Simulation summary

Q: What does r2SCAN+U give for 21R hexagonal perovskite Ba7Ca2Mn5O20?
A: The gap slope with pressure is -10.5 meV/GPa, the computed gap slope with log volume is 1.00 eV, the computed least direct gap slope with log volume is 1.34 eV, the log moment slope with log volume is 0.24 and the hydrostatic bulk modulus is 95.1 GPa.